First-principles data

Task: estimate the r2SCAN meta-GGA result for Ta3VMo2Os2 (R3m).
Answer: Fermi-level density of states normalized to its average on the emptier side 0.43 and mean DOS on the emptier side of the Fermi level 0.62 per eV per atom

Q: What does r2SCAN meta-GGA give for the Pm-Pd-Cu compound PmPd2Cu3 (Imm2)?
A: The Fermi-level density of states normalized to its average on the emptier side is 0.61 and the mean DOS on the emptier side of the Fermi level is 0.43 per eV per atom.